Computed values

When WC-type zirconium monotelluride is calculated with r2SCAN+SOC, the formation energy is -1.0 eV/atom.

We ran r2SCAN on Y₃Sc₂Al₂N₇ [R3̄m, no. 166] and found that its formation energy is -1.7 eV/atom.

When CsRbTlBi [Imm2, no. 44] is calculated with r2SCAN+rVV10, the formation energy is -0.4 eV/atom.

We ran r2SCAN on Sc₂HfPt₃Ge₃ [Amm2, no. 38] and found that its formation energy is -1.0 eV/atom.

We ran r2SCAN+rVV10 on C₁₉H₁₆O₃ [P1̄, no. 2] and found that its formation energy is -0.1 eV/atom.

When strontium lithium nitridoaluminate [P1̄, no. 2] is calculated with r2SCAN, the formation energy is -1.4 eV/atom.

We ran r2SCAN on Y₂CoIrGa₄ [Amm2, no. 38] and found that its formation energy is -0.7 eV/atom.

When Li₄In₃Ga [P4/mmm, no. 123] is calculated with HSE06 (remark: doubtful: it includes the strain energy of another functional's geometry), the formation energy is -0.3 eV/atom.

When G-phase Zr₆Co₁₆Si₇ is calculated with r2SCAN, the formation energy is -0.6 eV/atom.

When Zn₄STe₃ [Cm, no. 8] is calculated with PBEsol, the formation energy is -0.5 eV/atom.

We ran PBEsol on Co₂AlGe₂ [P3̄m1, no. 164] and found that its formation energy is -0.4 eV/atom.

We ran PBEsol on Nb₂Ir₂SiGe [P6̄m2, no. 187] and found that its formation energy is -0.7 eV/atom.